Computed values

BaGa3Al, (100) film, about 11 Å thick, with Sn for the outermost Al by PBEsol → E_vac − EF 3.69 eV
cubic Cs4NaMn3Br12 (cesium sodium manganese bromide) (space group Im-3m) by r2SCAN+U+rVV10 → manganese site moment 4.38 Bohr magnetons